First-principles data

[r2SCAN] Dy3NiPd in C2/m (remark: 4f moments left out): net magnetic moment = 0.42 μB per formula unit
[r2SCAN] monoclinic CuHf3Si3 in C2/m: total spin moment per formula unit = 0.00 μB
[r2SCAN] CaIrO3-type sodium nickel trifluoride: total magnetic moment = 0.00 μB per formula unit
[r2SCAN] tetragonal SnBeAg2Te4 in I-42m: magnetic moment per formula unit = 0.00 μB
[AM05] tetragonal AlNi3Pd3Fe in P-4m2 (remark: another spin order may be lower): magnetic moment per formula unit = 4.99 μB
[r2SCAN] orthorhombic Pd5V4 in Immm: net magnetisation per formula unit = 0.00 μB
[r2SCAN+U+rVV10] monoclinic NiAg2Na2Cl6 in C2/m: magnetic moment = 0.00 μB/formula unit
[HSE06] CoPt3Fe4 in C2/m (remark: another spin order may be lower): magnetic moment per formula unit = 15.95 μB